Calculated properties

CdHg5SSe5 [P3m1] was studied in HSE06, where its unit cell volume (Z = 1) equals 346.4 Å³. SnCO3 [Pnma] was studied in r2SCAN+rVV10, where its cell volume equals 273.2 Å³, its number of formula units Z equals 4 and its volume per atom equals 13.66 Å³. Within r2SCAN+rVV10, C6I2F4 [P21/c] is found to have a unit-cell volume (Z = 2) of 397.2 Å³. Within PBEsol, ordered Hf0.5Ti0.5Mo [Fm-3m] is found to have a unit cell volume of 263.5 Å³ and a number of atoms in the cell of 16. Within r2SCAN, AlNaO2 [Ia-3d] is found to have a conventional cell volume (Z = 24) of 1369 Å³ and a volume per atom of 14.26 Å³. Ti2W4C3Si3 [P3m1] was studied in LDA, where its conventional cell volume (Z = 1) equals 147.6 Å³ and its volume per atom equals 12.30 Å³. AuAg5Ti2 [Cmmm] was studied in SevenNet-l3i5 (machine-learned potential), where its unit-cell volume (Z = 2) equals 281.6 Å³ and its volume per atom equals 17.60 Å³. CrMoF6 [P21/c] was studied in r2SCAN, where its unit cell volume (16 atoms) equals 204.3 Å³ and its volume per atom equals 12.77 Å³. Within PBEsol, ordered TaGe0.5Si1.5 [P4mm] is found to have a unit cell volume (6 atoms) of 88.58 Å³. Within r2SCAN, Na3Rb5S4 [Pm] is found to have a conventional cell volume of 367.8 Å³, a number of formula units Z of 1 and a volume per atom of 30.65 Å³. MnCoB4 [Pmm2] was studied in CHGNet 0.3.0 (machine-learned potential), where its unit-cell volume (Z = 1) equals 46.76 Å³ and its volume per atom equals 7.793 Å³. Within HSE06, MgZn2O3 [Imm2] is found to have a cell volume V of 142.7 Å³ and a number of atoms in the cell of 12. TaNbMo2P4 [Pmm2] was studied in PBE, where its unit cell volume equals 122.0 Å³, its number of atoms in the cell equals 8 and its volume per atom equals 15.25 Å³. Within r2SCAN, PbW17V4TaAs [I4mm] is found to have a cell volume V of 783.8 Å³ and a number of atoms in the cell of 48. Within r2SCAN, CuNi2Sc3 [P-3m1] is found to have a unit cell volume (Z = 2) of 192.2 Å³. Within r2SCAN+rVV10, Nb3VO10 [Pm] is found to have a cell volume V (14 atoms) of 188.2 Å³. NbTaSc2O8 [P2] was studied in r2SCAN, where its unit-cell volume equals 140.5 Å³ and its number of formula units Z equals 1. GdKF4 [P4/mmm] was studied in r2SCAN, where its volume of the unit cell equals 94.08 Å³ and its number of formula units Z equals 1. Cu12Pt3Ni [P4/mmm] was studied in r2SCAN, where its volume of the conventional unit cell equals 194.7 Å³ and its number of formula units Z equals 1. Hf2Se3S [P-3m1] was studied in PBE+D3(BJ), where its cell volume V equals 284.5 Å³, its number of formula units Z equals 2 and its volume per atom equals 23.71 Å³. Within r2SCAN+rVV10, Pr2LaK3Te6 [C2/m] is found to have a volume of the unit cell of 905.5 Å³, a number of formula units Z of 2 and a volume per atom of 37.73 Å³. La2CsBr4Cl [I4/mcm] was studied in r2SCAN, where its conventional cell volume (Z = 4) equals 1083 Å³. Within PET-OMAD-S (machine-learned potential), HfLiSe2 [P-3m1] is found to have a conventional cell volume of 76.33 Å³ and a number of atoms in the cell of 4. TiSi2 [P6422] was studied in r2SCAN, where its unit cell volume (9 atoms) equals 125.8 Å³.